## Pd$_{2}$PtTl$_{3}$ (Cmmm)
DFT (r2SCAN) results
minimum directional plasma frequency: 2.98 eV
largest plasma energy ħω_p along any direction: 7.75 eV
Fermi velocity (RMS average): 7.20 10⁵ m/s
resistivity–mean free path product: 14.9 10⁻¹⁶ Ω m²
minimum ρλ over the transport axes: 7.0 10⁻¹⁶ Ω m²
ρ × λ (worst-case axis): 42.3 10⁻¹⁶ Ω m²

## Y$_{2}$Ni$_{17}$ (R-3m)
DFT (r2SCAN) results
minimum directional plasma frequency: 3.11 eV
largest plasma energy ħω_p along any direction: 3.21 eV
Fermi velocity (RMS average): 2.11 10⁵ m/s
resistivity–mean free path product: 14.8 10⁻¹⁶ Ω m²
minimum ρλ over the transport axes: 13.7 10⁻¹⁶ Ω m²
ρ × λ (worst-case axis): 15.5 10⁻¹⁶ Ω m²

## CaIn$_{2}$ (P6$_{3}$/mmc)
DFT (r2SCAN) results
minimum directional plasma frequency: 1.52 eV
largest plasma energy ħω_p along any direction: 2.26 eV
Fermi velocity (RMS average): 6.02 10⁵ m/s
resistivity–mean free path product: 75.4 10⁻¹⁶ Ω m²
minimum ρλ over the transport axes: 61.8 10⁻¹⁶ Ω m²
ρ × λ (worst-case axis): 134.7 10⁻¹⁶ Ω m²